## Mg2InNbN4 (space group Pmn21)
r2SCAN results
remark: signs depend on the cell's orientation
optical-phonon contribution to the Pockels tensor element r51: -0.34 pm/V
optical-phonon contribution to the Pockels tensor element r13: -0.10 pm/V
optical-phonon contribution to the Pockels tensor element r23: 0.11 pm/V
optical-phonon contribution to the Pockels tensor element r42: 0.01 pm/V
optical-phonon contribution to the Pockels tensor element r33: -0.55 pm/V

## HgBeSe2 (space group I-42d)
r2SCAN results
remark: signs depend on the cell's orientation
optical-phonon contribution to the Pockels tensor element r63: -8.75 pm/V
optical-phonon contribution to the Pockels tensor element r41: -1.95 pm/V

## melilite-type Na2LiBe2F7
r2SCAN results
remark: signs depend on the cell's orientation
optical-phonon contribution to the Pockels tensor element r41: 0.24 pm/V
optical-phonon contribution to the Pockels tensor element r63: -0.05 pm/V

## Na2MgSiO4 (space group Pc)
r2SCAN results
remark: signs depend on the cell's orientation
optical-phonon contribution to the Pockels tensor element r11: -0.99 pm/V
optical-phonon contribution to the Pockels tensor element r31: 0.74 pm/V
optical-phonon contribution to the Pockels tensor element r53: 0.49 pm/V
optical-phonon contribution to the Pockels tensor element r62: 0.46 pm/V
optical-phonon contribution to the Pockels tensor element r21: 0.40 pm/V
optical-phonon contribution to the Pockels tensor element r23: 0.03 pm/V

## cubic sodium chlorate
r2SCAN results
remark: signs depend on the cell's orientation
optical-phonon contribution to the Pockels tensor element r41: -0.44 pm/V

## La3AgGeS7 (space group P63)
r2SCAN results
remark: signs depend on the cell's orientation
optical-phonon contribution to the Pockels tensor element r51: -0.02 pm/V
optical-phonon contribution to the Pockels tensor element r33: -0.63 pm/V
optical-phonon contribution to the Pockels tensor element r13: 0.31 pm/V
optical-phonon contribution to the Pockels tensor element r41: 0.13 pm/V

## GaAl3P4 (space group P-43m)
r2SCAN results
remark: signs depend on the cell's orientation
optical-phonon contribution to the Pockels tensor element r41: 0.50 pm/V

## Ba2ScO3F (space group I4mm)
r2SCAN results
remark: signs depend on the cell's orientation
optical-phonon contribution to the Pockels tensor element r33: -2.96 pm/V
optical-phonon contribution to the Pockels tensor element r51: -1.65 pm/V
optical-phonon contribution to the Pockels tensor element r13: -0.96 pm/V

## Tl3TaS4 (space group I-43m)
r2SCAN and r2SCAN+rVV10 results
remark: signs depend on the cell's orientation
optical-phonon contribution to the Pockels tensor element r41: 1.01 pm/V

## Ge2P2S6 (space group Pc)
r2SCAN and r2SCAN+rVV10 results
remark: signs depend on the cell's orientation
optical-phonon contribution to the Pockels tensor element r21: -9.71 pm/V
optical-phonon contribution to the Pockels tensor element r11: -5.89 pm/V
optical-phonon contribution to the Pockels tensor element r62: -2.66 pm/V
optical-phonon contribution to the Pockels tensor element r33: -2.21 pm/V
optical-phonon contribution to the Pockels tensor element r23: 2.63 pm/V
optical-phonon contribution to the Pockels tensor element r51: -1.30 pm/V

## CaLaAl3O7 (space group Cmm2)
r2SCAN results
remark: signs depend on the cell's orientation
optical-phonon contribution to the Pockels tensor element r51: -0.42 pm/V
optical-phonon contribution to the Pockels tensor element r42: 0.28 pm/V
optical-phonon contribution to the Pockels tensor element r23: 0.10 pm/V
optical-phonon contribution to the Pockels tensor element r33: 0.11 pm/V
optical-phonon contribution to the Pockels tensor element r13: 0.01 pm/V

## Mg3Ti2O7 (space group Cmc21)
r2SCAN results
remark: signs depend on the cell's orientation
optical-phonon contribution to the Pockels tensor element r33: 26.7 pm/V
optical-phonon contribution to the Pockels tensor element r42: 13.5 pm/V
optical-phonon contribution to the Pockels tensor element r23: 10.5 pm/V
optical-phonon contribution to the Pockels tensor element r13: 4.77 pm/V
optical-phonon contribution to the Pockels tensor element r51: 0.70 pm/V

## Cu4ZrS4 (space group I-42m)
r2SCAN results
remark: signs depend on the cell's orientation
optical-phonon contribution to the Pockels tensor element r41: -0.65 pm/V
optical-phonon contribution to the Pockels tensor element r63: -0.73 pm/V